{"compound": "VS2", "space_group": "P-3m1", "system": "sheet, 2L", "method": "PBE+D3(BJ)", "cleaving energy [J/m²]": 0.65}
{"compound": "Ce2Ni12P7", "space_group": "P-6", "method": "r2SCAN", "remark": "the magnetic order is undecided", "magnetization M [μB per atom]": 0.05}